Simulation summary

Crystal  Space group  Functional  Result
MgPtAl  Pnma  DFT-r2SCAN  D(E$_F$) with spin-orbit interaction 0.33 per eV per atom; cohesion energy calculated with SO coupling 4.38 eV/atom
K2HfOsO6  Fm-3m  DFT-r2SCAN  D(E$_F$) with spin-orbit interaction 0.32 per eV per atom; cohesion energy calculated with SO coupling 5.50 eV/atom
Co-Ir-Ga compound Co$_3$IrGa$_4$  I4/mmm  DFT-r2SCAN  D(E$_F$) with spin-orbit interaction 0.27 per eV per atom
Fe2CoPt9  P4/mmm  DFT-r2SCAN  D(E$_F$) with spin-orbit interaction 0.81 per eV per atom; cohesion energy calculated with SO coupling 5.24 eV/atom
Nb-Rh-Pt compound NbRh$_4$Pt$_2$  P1  DFT-r2SCAN  D(E$_F$) with spin-orbit interaction 1.13 per eV per atom; cohesion energy calculated with SO coupling 5.71 eV/atom
Y-Sc-Zr-Bi compound Y$_2$ScZrBi$_4$  P2/m  r2SCAN+rVV10  D(E$_F$) with spin-orbit interaction 0.40 per eV per atom
Mg-Pt-Sn compound Mg$_3$Pt$_{12}$Sn  P4/mmm  DFT-r2SCAN  D(E$_F$) with spin-orbit interaction 0.85 per eV per atom
TlAg$_3$F$_7$ (thallium silver fluoride)  Cm  DFT-r2SCAN  D(E$_F$) with spin-orbit interaction 0.24 per eV per atom
BaAg2TeSe4  I222  r2SCAN+rVV10  D(E$_F$) with spin-orbit interaction 0.03 per eV per atom
Ni-Ir-Ga compound NiIrGa  C2/m  DFT-r2SCAN  D(E$_F$) with spin-orbit interaction 0.48 per eV per atom
Ta$_3$InC$_2$ (tantalum indium carbide)  P6$_3$/mmc  DFT-r2SCAN  D(E$_F$) with spin-orbit interaction 0.10 per eV per atom
Mn-Au-In compound MnAu$_8$In$_2$  Immm  DFT-r2SCAN  D(E$_F$) with spin-orbit interaction 0.34 per eV per atom